Computed values

## ZnSb2O4 (space group C2/m)
r2SCAN+rVV10 results
density ρ: 5.58 g/cm3
energy relative to competing phases: 161 meV per atom
crystal binding energy relative to isolated atoms: 4.03 eV/atom

## Bi2Mn2O7 (space group Fd-3m)
r2SCAN+U results
density ρ: 8.13 g/cm3
energy relative to competing phases: 60 meV per atom

## Ti2ON2 (space group P1)
r2SCAN+rVV10 results
density ρ: 4.46 g/cm3
energy relative to competing phases: 62 meV per atom
crystal binding energy relative to isolated atoms: 6.65 eV/atom

## AgGa3 (space group P4/mmm)
r2SCAN+rVV10 results
density ρ: 7.73 g/cm3
crystal binding energy relative to isolated atoms: 2.97 eV/atom
electronic density of states at the Fermi level N(EF): 0.31 per eV per atom

## La3TeS2 (space group P-3m1)
r2SCAN+rVV10 results
density ρ: 6.04 g/cm3
energy relative to competing phases: 18 meV per atom
crystal binding energy relative to isolated atoms: 5.80 eV/atom
electronic density of states at the Fermi level N(EF): 0.54 per eV per atom

## amorphous Co62B33W5
r2SCAN results
remark: a learned potential made the glass
density ρ: 8.88 g/cm3

## Na2CdZnBr4 (space group I-42m)
r2SCAN results
density ρ: 3.22 g/cm3
energy relative to competing phases: 261 meV per atom
crystal binding energy relative to isolated atoms: 2.29 eV/atom

## a-TiO2–ZrO2–Ta2O5 (71.7 mol% TiO2, 21.4 mol% ZrO2, 7 mol% Ta2O5)
r2SCAN+rVV10 results
remark: a learned potential made the glass
density ρ: 4.94 g/cm3

## RbNb3O6(TeO3)2 (space group Pbcm)
r2SCAN results
density ρ: 5.08 g/cm3
energy relative to competing phases: -30 meV per atom
crystal binding energy relative to isolated atoms: 5.54 eV/atom

## LaLuNb2O8 (space group I-4)
HSE06 results
density ρ: 6.681 g/cm3
mean nearest-neighbour (NN) spacing: 1.950 Å
cell parameter a: 5.270 Å
c-axis lattice parameter: 11.23 Å
average nearest-neighbor distance around La (CN = 8): 2.469 Å
average nearest-neighbor distance around Lu (CN = 8): 2.365 Å

## HoBiO3 (space group R3c)
r2SCAN results
density ρ: 8.95 g/cm3
energy relative to competing phases: 61 meV per atom

## TaW3Mo4 (space group Pmmm)
r2SCAN results
density ρ: 14.51 g/cm3
mean nearest-neighbour (NN) spacing: 2.732 Å
cell parameter a: 3.173 Å
cell parameter along the b axis: 4.488 Å
c-axis lattice parameter: 8.973 Å
d_avg (W site to first-shell neighbours): 2.886 Å

## SrZnPF (space group P4/nmm)
r2SCAN results
density ρ: 4.64 g/cm3
energy relative to competing phases: -8 meV per atom
crystal binding energy relative to isolated atoms: 4.00 eV/atom

## a-HfO2-TeO2 (molar ratio 92:8)
r2SCAN+rVV10 results
remark: a learned potential made the glass
density ρ: 9.141 g/cm3
E-modulus: 132.875 GPa
average cation coordination number: 6.340
mean bond length ⟨d⟩: 2.107 Å
energy of formation ΔEf: -3.509 eV/atom

## Fe6ZnAl (space group Amm2)
r2SCAN results
density ρ: 7.28 g/cm3

## Ti3Ru3SiP2 (space group P-62m)
r2SCAN+rVV10 results
density ρ: 7.20 g/cm3
energy relative to competing phases: 21 meV per atom
crystal binding energy relative to isolated atoms: 6.28 eV/atom
electronic density of states at the Fermi level N(EF): 0.59 per eV per atom

## CsAgCl4 (space group C2/c)
rev-vdW-DF2 results
density ρ: 3.54 g/cm3
energy relative to competing phases: 44 meV per atom

## NaNO3 (space group P4332)
r2SCAN results
density ρ: 1.15 g/cm3
energy relative to competing phases: 52 meV per atom
crystal binding energy relative to isolated atoms: 3.83 eV/atom
measured: NaNO3 (R-3c): cohesive energy = 1795.4 kJ/mol, or 3.7216 eV per atom (enthalpy of atomisation at 298.15 K); NaNO3 (nitratite, R-3c): density = 2.29 g/cm³

## K2Nb4O11 (space group P1)
PBEsol results
density ρ: 4.90 g/cm3
energy relative to competing phases: 21 meV per atom

## Hf7C5Cl4 (space group P-3m1)
PBEsol results
density ρ: 9.42 g/cm3
energy relative to competing phases: 9 meV per atom
electronic density of states at the Fermi level N(EF): 0.43 per eV per atom

## YCuAs2 (space group P4/nmm)
r2SCAN results
density ρ: 6.70 g/cm3

## Y6MgSi2Se14 (space group P3)
r2SCAN results
density ρ: 5.16 g/cm3
energy relative to competing phases: 20 meV per atom
crystal binding energy relative to isolated atoms: 4.77 eV/atom

## a-Sc2O3–Ta2O5–ZrO2 (29.7 mol% Sc2O3, 26.6 mol% Ta2O5, 43.8 mol% ZrO2)
r2SCAN+rVV10 results
remark: a learned potential made the glass
density ρ: 6.142 g/cm3
E-modulus: 124.467 GPa
average cation coordination number: 6.135
mean bond length ⟨d⟩: 2.078 Å
energy of formation ΔEf: -3.475 eV/atom

## a-Si9As44Sb17Se30 (at.%)
r2SCAN+rVV10 results
remark: a learned potential made the glass
density ρ: 4.74 g/cm3

## Ga2Ge2O7 (space group C2/c)
r2SCAN+rVV10 results
density ρ: 5.05 g/cm3
energy relative to competing phases: 60 meV per atom
crystal binding energy relative to isolated atoms: 5.06 eV/atom

## Mn2FeSbO6 (space group P21/c)
r2SCAN results
density ρ: 5.93 g/cm3
energy relative to competing phases: 75 meV per atom
crystal binding energy relative to isolated atoms: 4.81 eV/atom
measured: Mn2FeSbO6 (ilmenite type, R-3): density = 5.63 g/cm³

## PtPbBiO6 (space group P312)
r2SCAN results
density ρ: 9.354 g/cm3
mean nearest-neighbour (NN) spacing: 2.052 Å
cell parameter a: 5.447 Å
c-axis lattice parameter: 4.887 Å
mean Bi-site bond distance (CN = 6): 2.139 Å

## a-ZnO–HfO2–SnO2–In2O3 (57 mol% ZnO, 18.3 mol% HfO2, 17.2 mol% SnO2, 7.5 mol% In2O3)
r2SCAN+rVV10 results
remark: a learned potential made the glass
density ρ: 6.96 g/cm3

## a-SiO2–Al2O3–B2O3 (68.4 mol% SiO2, 23 mol% Al2O3, 8.6 mol% B2O3)
r2SCAN+rVV10 results
remark: a learned potential made the glass
density ρ: 2.36 g/cm3

## Tl3Er7In6O24 (space group R-3)
r2SCAN results
density ρ: 8.48 g/cm3
energy relative to competing phases: 33 meV per atom

## cubic AlP
r2SCAN results
density ρ: 2.34 g/cm3
energy relative to competing phases: -587 meV per atom
crystal binding energy relative to isolated atoms: 4.23 eV/atom
measured: density = 2.4 g/cm³ (cubic, 300 K), cohesive energy = 198 kcal/mol (zincblende)

## K3Sc10S15 (space group C2/m)
r2SCAN results
density ρ: 2.75 g/cm3
energy relative to competing phases: 24 meV per atom
crystal binding energy relative to isolated atoms: 5.23 eV/atom
electronic density of states at the Fermi level N(EF): 0.29 per eV per atom